{"formula": "tetragonal InRuSc", "sg": "I4mm", "xc": "DFT (PBEsol)", "modulus of rigidity (Hill average) [GPa]": 67.22, "Hill Young's modulus EH [GPa]": 171.7, "C11 [GPa]": 209.3, "C12 [GPa]": 101.6, "C13 [GPa]": 99.14, "C33 [GPa]": 153.2}
{"formula": "InAlO3", "sg": "R-3", "xc": "PET-OMAD-S (machine-learned potential)", "modulus of rigidity (Hill average) [GPa]": 92.89, "Hill Young's modulus EH [GPa]": 240.1, "C11 [GPa]": 344.9, "C12 [GPa]": 147.9, "C13 [GPa]": 111.4, "C33 [GPa]": 312.7}
{"formula": "tetragonal ordered MnCo2Si0.5Ge0.5", "sg": "P4/mmm", "case": "superlattice with 1/1 periodicity", "xc": "MACE-MPA-0 (machine-learned potential)", "modulus of rigidity (Hill average) [GPa]": 94.86, "Hill Young's modulus EH [GPa]": 244.8, "ν_VRH": 0.290, "longitudinal acoustic velocity (polycrystalline average) [km/s]": 6.285, "S-wave velocity of the polycrystalline material [km/s]": 3.417, "θD^el [K]": 504.2}
{"formula": "VSTe", "sg": "I212121", "xc": "MACE-MPA-0 (machine-learned potential)", "modulus of rigidity (Hill average) [GPa]": 8.25, "Hill Young's modulus EH [GPa]": 20.95, "ν_VRH": 0.270, "longitudinal acoustic velocity (polycrystalline average) [km/s]": 2.546, "S-wave velocity of the polycrystalline material [km/s]": 1.430, "θD^el [K]": 154.4}